Task: estimate the DFT (r2SCAN) result for Ag3ScO3 in P-1, no. 2.
Answer: unit cell volume (42 atoms) 594.7 Å³

Task: estimate the DFT (PBEsol) result for Nb4B2TiSe in P-6m2.
Answer: volume of the unit cell 118.7 Å³, number of atoms in the cell 8 and volume per atom 14.84 Å³

Task: estimate the DFT (r2SCAN) result for Hg2GeO4 in Fddd, no. 70.
Answer: unit cell volume 830.6 Å³, number of formula units Z 8 and volume per atom 14.83 Å³

Q: What does AM05 give for SrB4O7 in Pmn21, no. 31?
A: The volume of the unit cell is 201.8 Å³, the number of atoms in the cell is 24 and the volume per atom is 8.410 Å³.

Q: What does WC give for HFeSe2 in Pnnm (remark: doubtful)?
A: The unit-cell volume is 114.0 Å³ and the number of atoms in the cell is 8.

Task: estimate the DFT (PBE) result for KIF2 in R-3m, no. 166.
Answer: volume of the conventional unit cell (hexagonal axes) 331.1 Å³, number of atoms in the cell 12 and volume per atom 27.59 Å³

Task: estimate the DFT (r2SCAN) result for NbPd in C2/m, no. 12.
Answer: unit cell volume 131.3 Å³ and number of formula units Z 4

Q: What does DFT (PBEsol) give for Hg3Mg6SeS5Te3 in P31m, no. 157?
A: The unit cell volume (18 atoms) is 483.3 Å³ and the volume per atom is 26.85 Å³.

Q: What does DFT (PBEsol) give for Ga4Al2Sb3P3 in P3m1, no. 156?
A: The conventional cell volume (Z = 1) is 292.4 Å³ and the volume per atom is 24.37 Å³.

Task: estimate the vdW-DF2 result for K2NaLiZn2Se4 in C222, no. 21.
Answer: volume of the unit cell 533.0 Å³, number of atoms in the cell 20 and volume per atom 26.65 Å³

Task: estimate the DFT (PBEsol) result for cubic ZnTe.
Answer: cell volume 223.5 Å³, number of formula units Z 4 and volume per atom 27.94 Å³

Q: What does hybrid DFT (HSE06) give for Zr6CuSn in Pm-3, no. 200?
A: The volume of the unit cell (Z = 1) is 169.9 Å³.

Q: What does DFT (PBEsol) give for IrPt in P4/mmm, no. 123?
A: The conventional cell volume is 29.08 Å³, the number of atoms in the cell is 2 and the volume per atom is 14.54 Å³.

Task: estimate the DFT (r2SCAN) result for LaScTeO6 in P-31c, no. 163.
Answer: unit cell volume 253.8 Å³ and number of formula units Z 2

Task: estimate the DFT (r2SCAN) result for Ba3Al2ZrO8 in P-3m1, no. 164.
Answer: volume of the unit cell (Z = 1) 213.4 Å³

Task: estimate the DFT (PBEsol) result for Ba2SrSeO6 in Fm-3m, no. 225.
Answer: cell volume 581.0 Å³ and number of formula units Z 4

Q: What does DFT (PBE) give for K2NaInAs2 in Ibam, no. 72?
A: The volume of the conventional unit cell is 727.2 Å³ and the number of formula units Z is 4.

Task: estimate the r2SCAN+rVV10 result for LiB2C2 in P-3m1, no. 164.
Answer: unit cell volume (Z = 1) 41.40 Å³

Task: estimate the hybrid DFT (HSE06) result for Li2Sn2Se3 in C2/m, no. 12.
Answer: unit cell volume (Z = 2) 348.3 Å³ and volume per atom 24.88 Å³

Task: estimate the DFT (PBEsol) result for Au2AsPSe8 in P-4, no. 81.
Answer: unit-cell volume (12 atoms) 285.8 Å³ and volume per atom 23.82 Å³

Task: estimate the MACE-MPA-0 (machine-learned potential) result for MnNiAl2 in P4/mmm, no. 123.
Answer: cell volume V 50.58 Å³ and number of atoms in the cell 4

Task: estimate the DFT (r2SCAN) result for CdSiN2 in I-42d, no. 122.
Answer: volume of the unit cell (16 atoms) 189.1 Å³

Q: What does PET-OMat-S (machine-learned potential) give for Co4AsP3SeS3 in R3, no. 146?
A: The cell volume (hexagonal axes, Z = 3) is 501.7 Å³ and the volume per atom is 13.94 Å³.

Task: estimate the DFT (r2SCAN) result for Cd4TaNbO9 in P3c1, no. 158.
Answer: unit-cell volume (30 atoms) 393.6 Å³